First-principles data

[HSE] orthorhombic Al4GeO10Ti [#38]: unit cell volume = 318.6 Å³, number of atoms in the cell = 32, volume per atom = 9.957 Å³
[r²SCAN] Co3Si [P63/mmc]: conventional cell volume = 81.02 Å³, number of atoms in the cell = 8, volume per atom = 10.13 Å³
[r²SCAN] cubic Au2GaTi [#225]: unit cell volume = 265.2 Å³, number of formula units Z = 4
[GGA-PBEsol] tetragonal NaPb4S5 [#87]: cell volume = 489.4 Å³, number of formula units Z = 2